Simulation summary

Q: What does PBE give for Sr3Al2Si2 (Immm, #71)?
A: The unit cell volume (Z = 2) is 391.7 Å³.

Task: estimate the r2SCAN result for K2S2O7 (C2/c, #15).
Answer: unit cell volume (Z = 4) 654.3 Å³

Q: What does r2SCAN give for Cd5HgS2Se4 (P1, #1)?
A: The unit cell volume is 334.0 Å³ and the number of formula units Z is 1.

Task: estimate the HSE06 result for LaAuOS (Cmme, #67).
Answer: unit cell volume (Z = 4) 313.0 Å³

Q: What does LDA give for BaCaS2 (P63/mmc, #194)?
A: The unit cell volume is 205.9 Å³ and the number of atoms in the cell is 8.

Q: What does PBEsol give for Ca3Ag2Ge4 (C2/m, #12)?
A: The unit cell volume (Z = 2) is 386.8 Å³.

Task: estimate the PBEsol result for zinc-blende TaC.
Answer: unit cell volume (Z = 4) 110.2 Å³

Q: What does WC give for TlAsTe2 (R3m, #160)?
A: The unit cell volume (hexagonal axes) is 354.0 Å³ and the number of atoms in the cell is 12.

Task: estimate the vdW-DF2 result for Na2CdSnS4 (C2).
Answer: unit cell volume (16 atoms) 458.9 Å³

Task: estimate the PET-OMAD-S (machine-learned potential) result for TiOS (Cmmm, #65).
Answer: unit cell volume (12 atoms) 167.4 Å³

Q: What does r2SCAN give for LiAg2Cl3 (I4/mmm, #139)?
A: The unit cell volume is 243.8 Å³ and the number of formula units Z is 2.

Task: estimate the r2SCAN result for ErRh3Si2 (P6/mmm, #191).
Answer: unit cell volume 94.20 Å³, number of formula units Z 1 and volume per atom 15.70 Å³